First-principles data

rVV10 predicts that monoclinic Ag6Al2Cu3Sn4 (space group C2/m) has a cell volume per atom of 20 Å³ per atom.